the study of a defect in DD-RSH-CAM (with r2SCAN+rVV10's lattice and size correction) gives the point defect Ti_In in cubic ordered In₀.₂₅Ga₀.₇₅As (P4̄3m) a donor level below the CBM (DD-RSH-CAM) of 1.14 eV.